First-principles data

| Formula | Symmetry | Theory | Result |
|---|---|---|---|
| AlIn2GaP3Sb | Pm, no. 6 | LDA | cell volume 194.1 Å³; number of formula units Z 1 |
| NaBiS2 (sodium bismuth sulfide) | I4_1/amd, no. 141 | PET-OMAD-S (machine-learned potential) | cell volume 367.2 Å³; number of formula units Z 4 |
| NbP (niobium phosphide) | P-6m2, no. 187 | PET-OMat-S (machine-learned potential) | unit cell volume 32.42 Å³; number of formula units Z 1 |
| Sc5Pt2 | Ibam, no. 72 | r2SCAN | unit cell volume 574.0 Å³; number of formula units Z 4 |